First-principles data

1. Ba2Nb5O9(001)/6H SiC(10-10) stack: r²SCAN+rVV10 minimum atom–atom distance between film and substrate 1.68 Å, dipole potential step across the interface -1.74 eV
2. WB2(0001)/V2O5(001) stack: r²SCAN+rVV10 minimum atom–atom distance between film and substrate 2.02 Å, dipole potential step across the interface -2.30 eV
3. Nb3Te4(10-10)/AgGaTe2(110) stack: r²SCAN+rVV10 minimum atom–atom distance between film and substrate 2.77 Å, dipole potential step across the interface -1.16 eV
4. AlSb(100)/ZnSnSb2(100) stack, lattice match 3: r²SCAN+rVV10 d_min across the interface 2.65 Å
5. Im-3m Na(110) on Cmcm TiSi2(010): r²SCAN+rVV10 minimum atom–atom distance between film and substrate 3.03 Å, work function of Na minus that of TiSi2 -2.40 eV
6. AlSb(110)/Cu2O(110) stack: r²SCAN+rVV10 minimum atom–atom distance between film and substrate 1.80 Å, dipole potential step across the interface 0.767 eV
7. YPt2(100)/AgIn5Se8(001) stack: r²SCAN+rVV10 minimum atom–atom distance between film and substrate 2.59 Å, dipole potential step across the interface -1.76 eV
8. NbAs(103)/BeTe(110) stack: r²SCAN+rVV10 minimum atom–atom distance between film and substrate 2.25 Å, dipole potential step across the interface 0.324 eV